Calculated properties

MnAu₃ (space group I4/mmm, No. 139)
functional: PET-OMat-S (machine-learned potential)
conventional cell volume (Z = 2): 137.5 Å³
volume per atom: 17.18 Å³

NiRu (space group Pm-3m, No. 221)
functional: PET-OMat-S (machine-learned potential)
conventional cell volume: 24.66 Å³
number of formula units Z: 1
volume per atom: 12.33 Å³